Sc3FePd12 in P4/mmm | r²SCAN | D(E<sub>F</sub>) 0.55 per eV per atom
HoCo3Cu2 in P6/mmm | r²SCAN | D(E<sub>F</sub>) 0.44 per eV per atom
YPtSn in P-62m | r²SCAN | D(E<sub>F</sub>) 0.30 per eV per atom
Mg<sub>3</sub>Zr in P4/mmm | r²SCAN | D(E<sub>F</sub>) 0.52 per eV per atom
LaYInGa in F-43m | r²SCAN | D(E<sub>F</sub>) 0.45 per eV per atom
Ba<sub>4</sub>SrAg<sub>2</sub> in P2<sub>1</sub>/m | r²SCAN | D(E<sub>F</sub>) 0.91 per eV per atom
Cu2AuSn4 in R-3m | r²SCAN | D(E<sub>F</sub>) 0.34 per eV per atom
Nb6CoSn2 in P-62m | r²SCAN | D(E<sub>F</sub>) 0.48 per eV per atom